Calculated properties

crystal & symmetry & case & method & remark & result \\
\hline
Sr4Nb2O9 & P63/m & - & r²SCAN & - & electron Frohlich coupling 6.27; mean longitudinal polar phonon 49 meV \\
non-crystalline Se$_{45}$As$_{27}$In$_{18}$Ge$_{10}$ & - & - & r2SCAN with HSE06's shift & a learned potential made the glass; this method failed a lab check: Tauc gap, between like materials & theoretical Tauc gap 1.084 eV \\
Fe(SeO$_4$)F & C2/c & at 600 K & r2SCAN+U & - & lattice thermal conductivity 2.0 W/(m K); isotopically pure lattice thermal conductivity 2.0 W/(m K); lattice thermal conductivity in 100 nm grains 1.8 W/(m K); lattice thermal diffusivity 0.69 mm²/s; isochoric heat capacity 2.93 MJ/(m³ K); heat capacity weighted anharmonic linewidth percent of frequency 6.6 \\
Ti$_3$Mo$_2$Pt & P4/mmm & at 4 GPa & HISS & - & theoretical band gap 0.00 eV \\